Calculated properties

## HfSe0.741S1.259 in P-3m1, disordered solid solution
HSE06 results
computed band gap Eg: 1.56 eV

## Dy4CoCd in F-43m
r2SCAN results
average Bader volume per Dy atom: 22.6 Å^3
average Bader volume per Co atom: 26.4 Å^3
average Bader volume per Cd atom: 30.7 Å^3

## KLa2NbO6 (potassium lanthanum niobium oxide) in C2/m
HSE06 results
lowest ω_opt(Γ) (< 0 if imaginary): 91.59 cm⁻¹

## BaTi2F10 (barium titanium fluoride) in C2/c, Ga atom occupying a Ti lattice site (Ga_Ti), at the defect's most favorable μ limit
r2SCAN with HSE06 band edges results
remark: further charges may be stable
defect formation energy at the valence band maximum (q = +1): 0.14 eV
defect formation energy at the valence band maximum (q = 0): 1.98 eV
defect formation energy at the valence band maximum (q = -1): 4.14 eV

## Ag2Sc2SnS6 (silver scandium tin sulfide) in C2/m
r2SCAN shifted to the HSE06 gap results
computed blueshift of the absorption onset from the bandgap: 0.26 eV
photon energy at which the direct absorption coefficient reaches 10 μm⁻¹: 2.54 eV
direct absorption coefficient at 589 nm: 1.6 per μm
limiting efficiency of a 0.5-micrometre-thick solar cell based on the direct absorption spectrum: 20.6 %

## Y-Ru-Sn compound Y2RuSn2 in C2/m
r2SCAN results
mean Bader effective charge QB of Y: 1.64 e
mean Bader effective charge QB of Ru: -1.46 e
mean Bader effective charge QB of Sn: -0.90 e

## YWB4 (yttrium tungsten boride) in Pbam
r2SCAN results
axial strain εa (%) at a volume strain of 1%: 0.33
percent change in lattice parameter b per 1% change in volume: 0.32
percentage change in lattice constant c for a volume change of 1%: 0.35

## NaInSnF6 (sodium indium tin fluoride) in P312
PBEsol results
lowest ω_opt(Γ) (< 0 if imaginary): 51.16 cm⁻¹
relative permittivity εr (electronic contribution, averaged over directions): 2.551
orientationally averaged refractive index in the long-wavelength limit: 1.597
ne − no: 0.028

## Ta4Pt5Pd in P4/mmm
r2SCAN results
N(E) within ~0.2 eV of EF: 0.639 states/eV per atom

## P42/mnm SnO2(100) on R-3m CaCN2(01-12)
r2SCAN+rVV10 with HSE06 band edges results
band offset VBM(SnO2) − VBM(CaCN2): -2.06 eV
band offset CBM(SnO2) − CBM(CaCN2): -4.07 eV

## MnNbVSe4 (manganese niobium vanadium selenide) in Cm
r2SCAN results
density of states at the Fermi level: 0.17 per eV per atom

## C18H18Br2N2 in P21/c, P atom occupying a N lattice site (P_N), atomic chemical potentials pinned by the products of host decomposition
r2SCAN+rVV10 with HSE06 band edges results
remark: Its formation energy is below zero at every Fermi level, so either the crystal takes up this defect in bulk, or a competing phase that would limit it isn't listed
defect formation energy at the valence band maximum (q = -1): 4.34 eV

## La-Zn-Ga compound LaZn6Ga2 in P4/mmm
r2SCAN results
modulus of rigidity: 41.9 GPa
Young's modulus: 107 GPa
Poisson ratio (ν): 0.28
density: 7.22 g/cc
K: 81.1 GPa
universal anisotropy index A^U: 1.5

## Zr3RuO in Cmcm, (001) surface
r2SCAN results
surface energy per unit area: 1.74 J m⁻²

## ScGa(PO4)2 in Pmc21
r2SCAN+U results
E_f: -2.77 eV atom⁻¹

## Mg-Pt-In compound Mg3Pt12In in P4/mmm
r2SCAN results
EFG tensor eigenvalue Vzz for In: 1.35 ×10²¹ V/m²
ηQ(In): 0.00
size of the In NMR quadrupolar coupling CQ: 25.1 MHz
position of the highest-frequency peak in the indium NQR spectrum: 4.19 MHz